Simulation summary

Rb2YF5 (Pnma) was studied in DFT (r2SCAN), where its average QTAIM charge of Rb equals 0.90 e, its average QTAIM charge of Y equals 2.38 e and its average QTAIM charge of F equals -0.84 e.
orthorhombic VNiRuRh (#47) was studied in DFT (r2SCAN), where its single-crystal elastic constant C44 equals 186 GPa, its single-crystal elastic constant C55 equals 189 GPa and its single-crystal elastic constant C66 equals 197 GPa.